compound  space group  theory  remark  result
tetragonal intermetallic ScRu₂Sn  P4/mmm  DFT (r2SCAN)  -  E_hull 90 meV atom⁻¹; cohesive energy 5.41 eV per atom; electronic density of states at the Fermi level N(E_F) 0.46 per eV per atom; γ_band 4.36 mJ/(mol K²); mass density 9.27 g cm⁻³; heat of formation with spin-orbit effects included -0.441 eV per atom
C15 TmPt₂  -  DFT (r2SCAN)  4f levels left out  E_hull 76 meV atom⁻¹; electronic density of states at the Fermi level N(E_F) 0.56 per eV per atom; γ_band 3.96 mJ/(mol K²); mass density 17.02 g cm⁻³; heat of formation with spin-orbit effects included -1.180 eV per atom
tetragonal intermetallic Ir₂HfIn  I4/mmm  DFT (r2SCAN)  -  E_hull 0.0 meV atom⁻¹; cohesive energy 6.51 eV per atom; electronic density of states at the Fermi level N(E_F) 0.21 per eV per atom; γ_band 2.00 mJ/(mol K²); mass density 16.7 g cm⁻³; heat of formation with spin-orbit effects included -0.745 eV per atom
orthorhombic PbSn₃Po₄  Cmmm  r2SCAN+rVV10  -  E_hull 8 meV atom⁻¹; cohesive energy 3.10 eV per atom; electronic density of states at the Fermi level N(E_F) 0.007 per eV per atom; γ_band 0.128 mJ/(mol K²); mass density 8.43 g cm⁻³; heat of formation with spin-orbit effects included -0.102 eV per atom